Computed values

Pb2CuAuO4 in P4/mmm, No. 123 by PBEsol (remark: without LO-TO splitting) → highest zone-center phonon frequency 675 cm⁻¹
L21 Co2HfSn by r2SCAN (remark: without LO-TO splitting) → highest zone-center phonon frequency 202 cm⁻¹
CoNiZnGe in F-43m, No. 216 by PBEsol (remark: without LO-TO splitting) → highest zone-center phonon frequency 234 cm⁻¹
Ga5PAs4 in I-4 by PBEsol (remark: without LO-TO splitting) → highest zone-center phonon frequency 349 cm⁻¹
VZrTa2Ge2 in I4mm by r2SCAN (remark: without LO-TO splitting) → highest zone-center phonon frequency 276 cm⁻¹
Co4NiCu in P3m1, No. 156 by EAM (force field) (remark: without LO-TO splitting) → highest zone-center phonon frequency 312 cm⁻¹
Zr2Ti5C3N4 in R3m, No. 160 by PET-OMat-S (machine-learned potential) (remark: without LO-TO splitting) → highest zone-center phonon frequency 682 cm⁻¹
Ca2Y6Ga3Si in I4mm, No. 107 by r2SCAN (remark: without LO-TO splitting) → highest zone-center phonon frequency 251 cm⁻¹
MoP2 in Cmc21, No. 36, +2% (100) biaxial strain by LDA (remark: without LO-TO splitting) → highest zone-center phonon frequency 509 cm⁻¹
L10 CoPt in P4/mmm, No. 123, [001] axis strained uniaxially by -1% by MEAM (force field) (remark: without LO-TO splitting) → highest zone-center phonon frequency 225 cm⁻¹
GaAl2PAs2 in I-4m2, No. 119 by PBEsol (remark: without LO-TO splitting) → highest zone-center phonon frequency 413 cm⁻¹
Bi2Sb4O8Se in P-1, No. 2, using the Bi2Sb4O8S cell parameters by HSE06 (remark: without LO-TO splitting) → highest zone-center phonon frequency 735 cm⁻¹